DFT results

With r2SCAN+rVV10, we obtain for La2SbTe [R-3m, no. 166] a volume of the unit cell (hexagonal axes, 12 atoms) of 411.7 Å³ and a volume per atom of 34.31 Å³.
With DFT (PBEsol), we obtain for Pb2SbTaO6 [Amm2, no. 38] a unit-cell volume (Z = 2) of 306.9 Å³.
Calculations on beta-quartz GeO2 [P6222] with MACE-MPA-0+D3(BJ) (machine-learned potential) yield a unit cell volume (9 atoms) of 148.7 Å³.
With HSE06 hybrid DFT, we obtain for MnZn3O4 [P-43m, no. 215] a unit cell volume of 98.28 Å³ and a number of atoms in the cell of 8.